* Pd8Zn2Se (Immm): r2SCAN meta-GGA ΔHf -0.29 eV/atom
* BiCdNpO6 (P-31c): r2SCAN meta-GGA ΔHf -1.93 eV/atom
* MgZrFe4 (F-43m): optB88-vdW ΔHf -0.19 eV/atom
* Sr2EuTl3 (P4/mmm): r2SCAN meta-GGA ΔHf -0.52 eV/atom